Crystal  Space group  System  Theory  Remark  Result  experiment
cubic HgTe  F-43m, No. 216  biaxially strained by +1% in the (110) plane  DFT (r2SCAN)  -  density 7.591 g cm⁻³; average distance from each atom to its closest neighbor 2.855 Å; smallest first-neighbour distance of mercury 2.855 Å; maximum first-shell bond length around mercury 2.860 Å; strain perpendicular to the (110) plane -0.943 %  unstrained HgTe (F-43m): density 8.17 g/cm³
calcium tin selenide (CaSnSe2)  R-3m, No. 166  -  DFT (PBEsol)  -  density 4.989 g cm⁻³; average distance from each atom to its closest neighbor 2.962 Å; a 4.189 Å; unit cell dimension c 20.82 Å; Ca-site bond length averaged over the 6 nearest neighbours 2.947 Å  -
CoRhPd2  P-6m2  -  DFT (r2SCAN)  -  density 11.23 g cm⁻³; formation energy ΔEcp relative to the most competing phases 109 meV/atom; cohesive energy Ec 4.50 eV per atom; total DOS at the Fermi energy 0.93 per eV per atom  -
melt-quenched amorphous SiO2-B2O3-Al2O3-GeO2 (molar ratio 39.2:18.2:16.9:25.7)  -  -  r²SCAN+rVV10  a learned potential made the glass  density 2.71 g cm⁻³  -
tetragonal SrCrO3  P4/mmm  -  r²SCAN+U  -  density 5.60 g cm⁻³  -
sodium strontium phosphide (Na4SrP2)  R-3m, No. 166  -  hybrid DFT (HSE06)  -  density 2.410 g cm⁻³; average distance from each atom to its closest neighbor 2.914 Å; a 4.829 Å; unit cell dimension c 24.71 Å; Sr-site bond length averaged over the 14 nearest neighbours 3.380 Å  -
In2AsTe  R-3m  -  r²SCAN+rVV10  -  density 6.97 g cm⁻³; formation energy ΔEcp relative to the most competing phases 76 meV/atom; cohesive energy Ec 3.04 eV per atom; total DOS at the Fermi energy 0.20 per eV per atom  -
copper magnesium gallium selenide (CuMg2GaSe4)  I-4, No. 82  -  DFT (r2SCAN)  -  density 4.30 g cm⁻³; formation energy ΔEcp relative to the most competing phases 26 meV/atom; cohesive energy Ec 3.53 eV per atom  -
strontium iron aluminum oxide (Sr2FeAlO6)  P4/mmm, No. 123  -  r²SCAN+U  -  density 5.31 g cm⁻³  -
Pt3Si  Cmcm  -  DFT (r2SCAN)  -  density 16.52 g cm⁻³; cohesive energy Ec 6.03 eV per atom; total DOS at the Fermi energy 0.363 per eV per atom  Pt3Si (α, low-temperature, GePt3 type, C2/m): density 17.56 g/cm³
intermetallic NaLa4Pd15  P4/mmm, No. 123  -  DFT (r2SCAN)  -  density 10.03 g cm⁻³; formation energy ΔEcp relative to the most competing phases 40 meV/atom; cohesive energy Ec 4.57 eV per atom; total DOS at the Fermi energy 0.41 per eV per atom  -
melt-quenched amorphous Si0.64Mg0.36O0.46N0.79  -  -  r²SCAN+rVV10  a learned potential made the glass  density 2.901 g cm⁻³; Young's modulus 167.890 GPa; cation coordination number (mean) 4.247; average nearest-neighbor bond length 1.868 Å; energy of formation from the elements -1.769 eV per atom  -
melt-quenched amorphous S47Ge20Sb20Sn13  -  -  r²SCAN+rVV10  a learned potential made the glass  density 4.362 g cm⁻³; Young's modulus 27.947 GPa; average coordination number 2.850; average nearest-neighbor bond length 2.526 Å; energy of formation from the elements -0.203 eV per atom  -
a-Zr72Al28  -  -  DFT (r2SCAN)  a learned potential made the glass  density 5.715 g cm⁻³; average coordination number 12.09; average nearest-neighbor bond length 3.106 Å; energy of formation from the elements -0.172 eV per atom  -
hafnium cobalt phosphide (Hf2Co4P3)  P-62m, No. 189  -  DFT (r2SCAN)  -  density 10.2 g cm⁻³  -
SnZn2SeTe2  P3m1, No. 156  -  DFT (r2SCAN)  -  density 5.225 g cm⁻³; average distance from each atom to its closest neighbor 2.645 Å; a 4.199 Å; unit cell dimension c 12.15 Å; Sn-site bond length averaged over the 4 nearest neighbours 3.083 Å  -
V3Te2Se4  P3m1, No. 156  -  r²SCAN+rVV10  -  density 5.83 g cm⁻³  -
ordered Al0.5In0.5NbO4  Cm, No. 8  -  DFT (r2SCAN)  -  density 4.820 g cm⁻³; average distance from each atom to its closest neighbor 1.901 Å; a 12.70 Å; lattice constant b 3.840 Å; unit cell dimension c 6.742 Å; conventional unit cell angle β 107.2 degrees  -
CsHg2NbMo2Te2Se4  Cm, No. 8  -  r²SCAN+rVV10  -  density 7.61 g cm⁻³; formation energy ΔEcp relative to the most competing phases 33 meV/atom; cohesive energy Ec 3.74 eV per atom  -
Rb2HgSiTe4  C2, No. 5  -  r²SCAN+rVV10  -  density 4.95 g cm⁻³; cohesive energy Ec 2.76 eV per atom  -
Cs2YAlO4  Pca21  -  DFT (r2SCAN)  -  density 4.60 g cm⁻³; formation energy ΔEcp relative to the most competing phases 53 meV/atom; cohesive energy Ec 5.33 eV per atom  -
indium tantalum oxide (InTa7O19)  P-6c2, No. 188  -  DFT (r2SCAN)  -  density 8.43 g cm⁻³; formation energy ΔEcp relative to the most competing phases 32 meV/atom; cohesive energy Ec 7.11 eV per atom  -
Ba8Sb4O17  Cm, No. 8  -  DFT (r2SCAN)  -  density 6.18 g cm⁻³; formation energy ΔEcp relative to the most competing phases 45 meV/atom; cohesive energy Ec 5.02 eV per atom  -
molybdenum ruthenium boride (MoRu3B8)  Pmm2, No. 25  -  DFT (r2SCAN)  -  density 7.49 g cm⁻³; formation energy ΔEcp relative to the most competing phases 3 meV/atom; cohesive energy Ec 6.51 eV per atom; total DOS at the Fermi energy 0.24 per eV per atom  -